Calculations on In0.5Al0.5Sb/MgSe0.25Te0.75 on In0.5Al0.5Sb(110) with HSE06+SOC yield a valence band offset of In0.5Al0.5Sb with respect to MgSe0.25Te0.75 of 1.509 eV, a calculated bandgap of In0.5Al0.5Sb of 0.999 eV and a calculated bandgap of MgSe0.25Te0.75 of 2.811 eV.
Calculations on the junction between AlGaN (Al content 50%) and AlGaN (Al content 93.75%) on a (0001) AlN substrate with HSE06+SOC (remark: this method failed a lab check: barrier for holes) yield a valence band offset of Al0.5Ga0.5N with respect to Al0.9375Ga0.0625N of 0.428 eV.
With a dielectric-dependent hybrid+SOC, we obtain for the junction between AgTaO3 and BaTiO3 on a (001) BaTiO3 substrate a valence band offset of AgTaO3 with respect to BaTiO3 of 0.299 eV, a calculated bandgap of AgTaO3 of 3.227 eV and a calculated bandgap of BaTiO3 of 3.187 eV.
With a dielectric-dependent hybrid+SOC, we obtain for the junction between PbHfO3 and Na0.5Ag0.5TaO3 on a (001) La0.5Y0.5ScO3 substrate a valence band offset of PbHfO3 with respect to Na0.5Ag0.5TaO3 of 0.403 eV, a calculated bandgap of PbHfO3 of 3.059 eV and a calculated bandgap of Na0.5Ag0.5TaO3 of 3.521 eV.